Computed values

At the r2SCAN meta-GGA level, vanadium(III) sulfide in No. 14 shows a states at the Fermi level of 0.26 per eV per atom. At the r2SCAN+rVV10 level, K6OS2 in No. 14 shows an energy above hull of 61 meV/atom, a cohesive energy of 2.81 eV/atom and a density of 1.97 g/cm³. At the r2SCAN+U level, samarium chromate(V) in No. 98 shows a nearest neighbours (Cr–O) of 1.70 Å and a nearest neighbours (Sm–O) of 2.37 Å. According to r2SCAN meta-GGA, SnGe3 (tin germanide) in No. 115 has a mean Bader basin volume (Sn) of 28.2 Å³ and a mean Bader basin volume (Ge) of 25.0 Å³. At the r2SCAN meta-GGA level, Eu2NH in R-3m shows a states at the Fermi level of 0.81 per eV per atom. According to r2SCAN+rVV10, In2Ag2SiS6 in No. 9 has an energy of formation of -0.64 eV/atom. According to r2SCAN meta-GGA, intermetallic CaAg3Sn3 in No. 148 has a field gradient Vzz (Sn) of 10.0 ×10²¹ V/m² and a field gradient's asymmetry (Sn) of 0.80. At the r2SCAN meta-GGA level, Ca2Rh12Si7 (calcium rhodium silicide) in No. 147 shows a field gradient Vzz (Ca) of -0.59 ×10²¹ V/m², a field gradient's asymmetry (Ca) of 0.00, a quadrupole coupling size (Ca) of 0.579 MHz and a highest NQR line (Ca) of 0.124 MHz.